Computed values

PET-MAD-S 1.6 (machine-learned potential) gives ZrTaSi2 in Pmn21 a unit cell volume (8 atoms) of 129.5 Å³.

r²SCAN predicts that CaLaO₄B in P-6m2 has a conventional cell volume of 102.1 Å³ and a number of atoms in the cell of 7.

r²SCAN+rVV10 gives cubic CdTe a unit cell volume of 277.1 Å³, a number of formula units Z of 4 and a volume per atom of 34.64 Å³.

PBEsol predicts that TlNaS₂ in I-42d has a unit cell volume (16 atoms) of 442.1 Å³ and a volume per atom of 27.63 Å³.

r²SCAN gives Pb₄CdTe₅ in I4/mmm a unit cell volume of 673.2 Å³ and a number of formula units Z of 2.

MACE-MPA-0 (machine-learned potential) gives Sn2Si3Ge5 in I-4m2 a cell volume V (20 atoms) of 487.2 Å³.

PBEsol gives PdY₂Ge in P2₁/m a unit-cell volume (8 atoms) of 178.1 Å³.

BEEF-vdW predicts that HfSn3O8 in I-42m has a unit cell volume (Z = 2) of 285.5 Å³ and a volume per atom of 11.89 Å³.

PET-MAD-S 1.6+D3(BJ) (machine-learned potential) gives Ca₂SrF₆ in C2/m a cell volume V (18 atoms) of 256.3 Å³.

EAM (force field) predicts that B2 CoAl has a volume of the conventional unit cell of 26.15 Å³, a number of atoms in the cell of 2 and a volume per atom of 13.08 Å³.

PBEsol gives Au₃Pt₅ in R-3m a cell volume V (hexagonal axes, Z = 3) of 376.1 Å³.

PBEsol predicts that ZnC₄H₄Se₃S in P1 has a unit cell volume (13 atoms) of 230.7 Å³.

PET-OMat-S (machine-learned potential) gives PtNiTa₂Si₂ in P-4m2 a cell volume V of 98.73 Å³, a number of formula units Z of 1 and a volume per atom of 16.46 Å³.

r²SCAN gives Ag2NiSn in Pmn21 a cell volume V (Z = 2) of 132.4 Å³.

PBE+D3(BJ) predicts that TiHfN₂Cl₂ in Pmm2 has a volume of the unit cell of 107.0 Å³ and a number of formula units Z of 1.

r²SCAN predicts that Mo2N in Pmm2 has a unit cell volume of 287.3 Å³, a number of formula units Z of 8 and a volume per atom of 11.97 Å³.

LDA gives ZrTe2 in P-3m1 a cell volume V (Z = 1) of 83.02 Å³.

r²SCAN+rVV10 gives WTa₄Ti in P4/mmm a conventional cell volume of 104.5 Å³ and a number of atoms in the cell of 6.

rev-vdW-DF2 predicts that TiMo₂S₆ in P-31m has a cell volume V of 159.6 Å³, a number of formula units Z of 1 and a volume per atom of 17.73 Å³.

r²SCAN+rVV10 predicts that SnIrAs in Pmn2₁ has a unit cell volume of 114.9 Å³ and a number of atoms in the cell of 6.

HSE12s gives PbMn₁₀Si in C2/m (remark: doubtful: it relaxed to a cell whose proportions differ from the given one's by over 8%) a unit cell volume of 458.3 Å³, a number of atoms in the cell of 24 and a volume per atom of 19.10 Å³.

r²SCAN gives SnRh in P2₁3 a cell volume (Z = 4) of 137.4 Å³ and a volume per atom of 17.17 Å³.

HSE06 gives Al₂Ru₃Mo in P4/mmm a unit cell volume of 81.61 Å³ and a number of formula units Z of 1.

PET-OMat-S (machine-learned potential) predicts that IrNiGe₂ in P2₁/m has a volume of the conventional unit cell (Z = 2) of 116.4 Å³.

PBEsol gives Nb2AuC in Cmcm a cell volume V of 234.0 Å³ and a number of formula units Z of 4.

r²SCAN+rVV10 predicts that Rh₂Ba₆AsBr₃ in C2/m has a volume of the conventional unit cell of 852.2 Å³ and a number of formula units Z of 2.

HSE06+D3 gives GaSbO₃ in Pnma a volume of the unit cell of 260.6 Å³, a number of atoms in the cell of 20 and a volume per atom of 13.03 Å³.

r²SCAN+U+rVV10 gives VAgNO₅ in P-1 a conventional cell volume of 387.2 Å³, a number of formula units Z of 4 and a volume per atom of 12.10 Å³.

Stillinger-Weber (force field) predicts that ordered Hg₀.₅Zn₀.₅Te in Cm has a cell volume V of 494.6 Å³ and a number of atoms in the cell of 16.

r²SCAN predicts that BiHg₂Ba₄AsSb₂ in Pm has a unit cell volume of 370.2 Å³ and a number of formula units Z of 1.

r²SCAN+SOC gives Al₂Se₃ in I4₁md a volume of the unit cell of 557.2 Å³ and a number of formula units Z of 4.

r²SCAN+rVV10 predicts that In₆Pt₄IrLi₅ in F-43m has a volume of the unit cell (Z = 8) of 2115 Å³.